First-principles data

With r2SCAN+U+rVV10, we obtain for triclinic TlCrSn2Cl8 in P-1 a d_NN(Cr–Cl) of 2.34 angstrom, a d_NN(Sn–Cl) of 2.61 angstrom and a d_NN(Tl–Cl) of 3.13 angstrom. Calculations on rhombohedral WRu3Si4 in R3 (+1.5% shear strain between [11-20] and [1-100]) with r2SCAN meta-GGA yield a minimum optical phonon frequency ω_min at the Γ point (imaginary modes negative) of 138.3 1/cm. Calculations on rhombohedral BeGaNS in R3m with r2SCAN meta-GGA yield a computed E_g (direct) of 1.99 eV. With DFT (PBEsol), we obtain for orthorhombic HfNbC2 in Pmmn a DOS within ~0.2 eV of E_F of 0.307 states/eV per atom, a G_VRH of 205.6 GPa, an aggregate Young's modulus Y (VRH) of 497.1 GPa, a Poisson's ratio (Voigt–Reuss–Hill average) of 0.209, an aggregate compressional wave velocity V_P of 7.262 km s⁻¹ and a shear sound speed (polycrystalline) of 4.405 km s⁻¹. With r2SCAN+D3(BJ), we obtain for bulk Janus 3R-MoSSe (+0.75% biaxial strain in the (0001) plane) a computed E_g (direct) of 1.600 eV. With HSE06 hybrid DFT, we obtain for rhombohedral La7Mo7O30 in R-3 a computed VBM–CBM gap of 1.14 eV. With r2SCAN meta-GGA, we obtain for orthorhombic La2Pd2Ga in Immm a d_NN(Pd–Ga) of 2.73 angstrom and a d_NN(La–Pd) of 3.00 angstrom. Calculations on Ti5MnRu6 in Immm with r2SCAN meta-GGA yield a normalized volume derivative of the magnetic moment, (V/M)(dM/dV) of 0.54 and a bulk modulus under hydrostatic loading of 222 GPa. Calculations on the interface between Cu(111) and cubic perovskite-type KTaO3(110) with r2SCAN+rVV10 yield an interfacial distance of 1.72 angstrom. With r2SCAN meta-GGA, we obtain for trigonal V2Ru3In(11-20) in P-3m1 a work function of 4.65 eV. Calculations on the (001) surface of TaSe3 in P21/m (ending in Se over Se and Se) with r2SCAN+rVV10 yield a work function of 5.52 eV. With r2SCAN meta-GGA, we obtain for Bi2Al4O9 in Pbam an elastic constant C11 of 191 GPa, an elastic constant C12 of 90.0 GPa, an elastic constant C13 of 60.9 GPa, an elastic constant C22 of 212 GPa, an elastic constant C23 of 71.0 GPa and an elastic constant C33 of 260 GPa. With r2SCAN meta-GGA, we obtain for tetragonal Pd12Sn3Sb in P4/mmm an avg. Bader vol. (Pd) of 16.1 Å3, an avg. Bader vol. (Sn) of 15.6 Å3 and an avg. Bader vol. (Sb) of 17.1 Å3. With r2SCAN+rVV10, we obtain for Bi4As2Se3 in P-3m1 a formation energy per atom of -0.23 eV atom⁻¹. With r2SCAN+U and HSE06, we obtain for HfWO4 in Cmmm a maximum polar LO phonon wavenumber of 746 1/cm. Calculations on tetragonal GaCrGeO6 in P42nm (at 300 K) with r2SCAN+U yield an a-axis κ_ph within one 100 nm crystallite of 7.2 W m⁻¹ K⁻¹, a lattice contribution to the thermal conductivity along b within one grain of size 100 nm of 7.2 W m⁻¹ K⁻¹ and a phonon thermal conductivity in the c direction inside one 100 nm grain of 8.2 W m⁻¹ K⁻¹. Calculations on tetragonal CsBa2Fe2F11 in I4/mmm with r2SCAN+U yield an effective hole mass parallel to the ab plane of 6.8 m_e. Calculations on tetragonal Ti4TaC5 in I4/m (at 10 GPa) with PET-OMAD-S (machine-learned potential) yield an atomic volume of 9.8 Å³/atom. Calculations on tetragonal Y2Sc4Ge3O2 in I4/mmm with r2SCAN meta-GGA yield a N(E_F) of 0.47 per eV per atom. With r2SCAN meta-GGA, we obtain for orthorhombic HoRhGe2 in Immm a Ge 4p orbital occupancy per atom of 2.8 and an occupied Ge 4p band center relative to the Fermi level of -3.27 eV. With HSEsol, we obtain for trigonal Y3PdAg2(11-20) in P-3m1 (7.5 Å film) a work function of 3.25 eV. In the lab, SnAu (nickel arsenide structure, P63/mmc) shows a formation enthalpy of -31 kJ/mol, or -0.16 eV/atom. With DFT (PBEsol), we obtain for SnAu in R-3m a formation energy per atom of -0.15 eV atom⁻¹. With r2SCAN meta-GGA, we obtain for orthorhombic Y2Ge3 in Immm a formation energy per atom of -0.80 eV atom⁻¹. With HSE06 with spin–orbit coupling, we obtain for the junction between GaAs and HgxZn1−xS (x = 0.3125) (substrate: GaAs(110)) (remark: this method failed a lab check: barrier for electrons) a CBO (Hg0.3125Zn0.6875S relative to GaAs) of -0.504 eV. Calculations on bromine hopping between interstitial positions in orthorhombic yttrium(III) fluoride (-1 charge state) with r2SCAN meta-GGA yield a 2D migration barrier in the (1 0 0) plane of 1.06 eV and an upper limit of the migration energy for three-dimensional diffusion of 1.23 eV. Calculations on orthorhombic LaAg2 in Cmcm with r2SCAN meta-GGA yield an ω_p of 4.24 eV, a Fermi velocity v_F (rms) of 5.34 ×10⁵ m/s, a product of resistivity and mean free path of 15.6 ×10⁻¹⁶ Ω m², a plasma frequency along the direction where it is lowest of 3.72 eV, a Drude plasma energy (maximum over directions) of 4.76 eV and a best-axis ρλ of 13.3 ×10⁻¹⁶ Ω m². Calculations on orthorhombic Rb2Au3Tl in Pmma with HSE06 with spin–orbit coupling yield an undoped Seebeck coefficient at 300 K in the density-of-states scattering model of 0 μV K⁻¹, an undoped Seebeck coefficient at 600 K in the density-of-states scattering model of -3 μV K⁻¹ and an undoped Seebeck coefficient at 900 K in the density-of-states scattering model of -6 μV K⁻¹. With HSE06 hybrid DFT, we obtain for Gd3RbTl2S6 in C2/m an atomic volume of 27.3 Å³/atom. Calculations on cubic Zr2MoCu in Fm-3m with r2SCAN+rVV10+SOC yield a computed VBM–CBM gap of 0.00 eV. Calculations on lanthanum incorporated on the titanium sublattice in tetragonal perovskite barium metatitanate (in the growth that favours it most) with r2SCAN with HSE06 band edges (remark: further charges may be stable; By its imaginary polar vibration the perfect crystal would distort at 0 K, and these numbers are for the undistorted form) yield a formation energy (charge 0, Fermi level at VBM) of 2.66 eV and a formation energy (charge -1, Fermi level at VBM) of 3.07 eV. Calculations on rhombohedral Zr7I6Br8 in R3 (temperature: 900, bands: hse06, doping: 19) with Boltzmann transport at a constant relaxation time (r2SCAN's bands fitted to HSE06's, with spin-orbit coupling) yield a thermopower at 900 K for 10¹⁹ cm⁻³ hole doping within the constant scattering time approximation of 443 μV K⁻¹, a hole inertial (conductivity) effective mass at 900 K for p = 10¹⁹ cm⁻³ of 0.70 m_e, a p-type complexity factor N_v*K* at 900 K and p = 10¹⁹ cm⁻³ of 1.9, a (S²σ)_max for hole doping (CRTA, τ = 10 fs, T = 900 K) of 29.2 μW/(cm K²), a doping-optimized p-type power factor along the most favorable axis at 900 K for a 10 fs scattering time of 42.8 μW/(cm K²) and a best-to-worst-axis S²σ ratio at 900 K, at the hole concentration that maximizes the best-axis S²σ of 16.4. With r2SCAN meta-GGA, we obtain for YPd3Au2 in Cmmm an Y 4d orbital occupancy per atom of 2.0, an occupied Y 4d band center relative to the Fermi level of -3.31 eV, a Pd 4d orbital occupancy per atom of 9.4, an occupied Pd 4d band center relative to the Fermi level of -2.66 eV, an Au 5d orbital occupancy per atom of 9.7 and an occupied Au 5d band center relative to the Fermi level of -4.48 eV.